DFT results

At the hybrid DFT (HSE06) level, monoclinic indium germanate ((100) plane strained biaxially by -2.4%) shows a theoretical minimum direct energy gap of 4.019 eV, an elastic strain energy of 10.00 meV/atom and a mean in-plane stress σ∥ (positive = tensile) of -4.936 GPa. Experiment gives unstrained In2Ge2O7 (C2/m) a band gap of 4.43 eV. According to r²SCAN+rVV10, a sheet of HfSn2S6 has a theoretical minimum direct energy gap of 1.868 eV.